crystal	space group	case	theory	result
hexagonal MnNa6S4	P63mc, hexagonal	at 300 K	r2SCAN	cutoff frequency for 50% of the phonon heat transport 43 1/cm; cutoff frequency for 90% of the phonon heat transport 140 1/cm
orthorhombic F3OSb	P212121, orthorhombic	at 600 K	r2SCAN	cutoff frequency for 50% of the phonon heat transport 44 1/cm; cutoff frequency for 90% of the phonon heat transport 310 1/cm
rhombohedral Ba3S6TlU	R-3c, rhombohedral	at 300 K	r²SCAN+rVV10	cutoff frequency for 50% of the phonon heat transport 28 1/cm; cutoff frequency for 90% of the phonon heat transport 113 1/cm
monoclinic Be2MgSe3	Cc, monoclinic	at 600 K	r2SCAN	cutoff frequency for 50% of the phonon heat transport 58 1/cm; cutoff frequency for 90% of the phonon heat transport 148 1/cm
tetragonal Gd2Hf2O5S2	I4/mmm, tetragonal	at 600 K	r2SCAN	cutoff frequency for 50% of the phonon heat transport 58 1/cm; cutoff frequency for 90% of the phonon heat transport 235 1/cm
trigonal AsGaGeS	P3m1, trigonal	at 300 K	r²SCAN+rVV10	cutoff frequency for 50% of the phonon heat transport 64 1/cm; cutoff frequency for 90% of the phonon heat transport 121 1/cm
rhombohedral AlCmO3	R-3c, rhombohedral	at 600 K	r2SCAN	cutoff frequency for 50% of the phonon heat transport 224 1/cm; cutoff frequency for 90% of the phonon heat transport 557 1/cm
As2P	C2/m	at 300 K	r²SCAN+rVV10	cutoff frequency for 50% of the phonon heat transport 53 1/cm; cutoff frequency for 90% of the phonon heat transport 123 1/cm
trigonal BiSiTe3	P-31m, trigonal	at 300 K	r²SCAN+rVV10	cutoff frequency for 50% of the phonon heat transport 25 1/cm; cutoff frequency for 90% of the phonon heat transport 61 1/cm
MnSeO4·H2O	C2/c	at 300 K	r²SCAN+U	cutoff frequency for 50% of the phonon heat transport 53 1/cm
rock-salt CaSe	Fm-3m	at 300 K	r²SCAN+rVV10	cutoff frequency for 50% of the phonon heat transport 87 1/cm; cutoff frequency for 90% of the phonon heat transport 137 1/cm
monoclinic AgScSe3Sr	P21/m, monoclinic	at 300 K	r2SCAN	cutoff frequency for 50% of the phonon heat transport 30 1/cm; cutoff frequency for 90% of the phonon heat transport 145 1/cm
V8C7	P4332	at 600 K	r2SCAN	cutoff frequency for 50% of the phonon heat transport 122 1/cm; cutoff frequency for 90% of the phonon heat transport 192 1/cm
Nd2Sn2O7	Fd-3m	at 600 K	r2SCAN	cutoff frequency for 50% of the phonon heat transport 52 1/cm; cutoff frequency for 90% of the phonon heat transport 191 1/cm
anti-CdI2-type Ti2O	P-3m1	at 600 K	r2SCAN	cutoff frequency for 50% of the phonon heat transport 166 1/cm; cutoff frequency for 90% of the phonon heat transport 303 1/cm
CaMnGe	P4/nmm	at 600 K	r2SCAN	cutoff frequency for 50% of the phonon heat transport 76 1/cm; cutoff frequency for 90% of the phonon heat transport 170 1/cm
Zn2GeSiN4	I-42m	at 300 K	r2SCAN	cutoff frequency for 50% of the phonon heat transport 81 1/cm; cutoff frequency for 90% of the phonon heat transport 160 1/cm
tetragonal As2CaO8Zr	I-4m2, tetragonal	at 300 K	r2SCAN	cutoff frequency for 50% of the phonon heat transport 81 1/cm; cutoff frequency for 90% of the phonon heat transport 194 1/cm
luzonite-type In3GaAs4	P-43m	at 600 K	r²SCAN+rVV10	cutoff frequency for 50% of the phonon heat transport 37 1/cm; cutoff frequency for 90% of the phonon heat transport 93 1/cm
monoclinic Cu2SiS3	Cc	at 300 K	r2SCAN	cutoff frequency for 50% of the phonon heat transport 36 1/cm; cutoff frequency for 90% of the phonon heat transport 65 1/cm
orthorhombic Se2Th	Pnma, orthorhombic	at 300 K	r²SCAN+rVV10	cutoff frequency for 50% of the phonon heat transport 39 1/cm; cutoff frequency for 90% of the phonon heat transport 128 1/cm
BiInS	C2/m	at 300 K	r²SCAN+rVV10	cutoff frequency for 50% of the phonon heat transport 28 1/cm; cutoff frequency for 90% of the phonon heat transport 85 1/cm
monoclinic AsBr2PSr4	P2/m, monoclinic	at 300 K	r²SCAN+rVV10	cutoff frequency for 50% of the phonon heat transport 51 1/cm; cutoff frequency for 90% of the phonon heat transport 121 1/cm
rhombohedral ordered CaSn0.75Ge0.25N2	R-3m, rhombohedral	at 300 K	r2SCAN	cutoff frequency for 50% of the phonon heat transport 78 1/cm; cutoff frequency for 90% of the phonon heat transport 287 1/cm
hexagonal Cl3La	-	at 300 K	r²SCAN+rVV10	cutoff frequency for 50% of the phonon heat transport 47 1/cm; cutoff frequency for 90% of the phonon heat transport 147 1/cm
cubic BKMgO3	P213, cubic	at 600 K	r2SCAN	cutoff frequency for 50% of the phonon heat transport 60 1/cm; cutoff frequency for 90% of the phonon heat transport 168 1/cm
monoclinic BiSe2	C2/m, monoclinic	at 600 K	r²SCAN+rVV10	cutoff frequency for 50% of the phonon heat transport 26 1/cm; cutoff frequency for 90% of the phonon heat transport 75 1/cm
BaRu2O6	P-31m	at 600 K	r2SCAN	cutoff frequency for 50% of the phonon heat transport 71 1/cm; cutoff frequency for 90% of the phonon heat transport 282 1/cm
RbLaS2	R-3m	at 300 K	r²SCAN+rVV10	cutoff frequency for 50% of the phonon heat transport 52 1/cm; cutoff frequency for 90% of the phonon heat transport 108 1/cm
tetragonal Ba2CuO6W	I4/mmm, tetragonal	at 300 K	r2SCAN	cutoff frequency for 50% of the phonon heat transport 71 1/cm; cutoff frequency for 90% of the phonon heat transport 312 1/cm
monoclinic BiCa2GaO6	P21/c, monoclinic	at 300 K	r2SCAN	cutoff frequency for 50% of the phonon heat transport 65 1/cm; cutoff frequency for 90% of the phonon heat transport 235 1/cm
cubic AsBa2LaO6	Fm-3m, cubic	at 300 K	r2SCAN	cutoff frequency for 50% of the phonon heat transport 84 1/cm; cutoff frequency for 90% of the phonon heat transport 210 1/cm